DFT results

KPd3Bi4 in P-3m1 by r2SCAN+rVV10 => maximum plasma frequency over all directions 4.76 eV, difference between the maximum and minimum plasma frequencies 2.93 eV
mitrofanovite Pt3Te4 by r2SCAN+rVV10 => maximum plasma frequency over all directions 5.03 eV, in-plane averaged ωp 5.03 eV
SrLaNbO4 in I4mm by r2SCAN+rVV10 => maximum plasma frequency over all directions 3.11 eV, difference between the maximum and minimum plasma frequencies 2.22 eV
Y2Tl in P6_3/mmc by r2SCAN+rVV10 => maximum plasma frequency over all directions 2.81 eV, difference between the maximum and minimum plasma frequencies 0.58 eV
TaNiTe5 in Cmcm by r2SCAN+rVV10 => maximum plasma frequency over all directions 4.13 eV, in-plane averaged ωp 3.52 eV
ReCuAl in P4/nmm by r2SCAN+rVV10 => maximum plasma frequency over all directions 5.10 eV, difference between the maximum and minimum plasma frequencies 3.52 eV
Mo2Se in P4/nmm by r2SCAN+rVV10 => maximum plasma frequency over all directions 5.46 eV, in-plane averaged ωp 5.46 eV